[HSE06 hybrid DFT] Mg5Rb2As4 (Cmcm, #63), interstitial H (H(i)): transition level ε(1-/1+) measured from the VBM = 1.19 eV, transition level ε(1-/1+) measured down from the CBM = 0.91 eV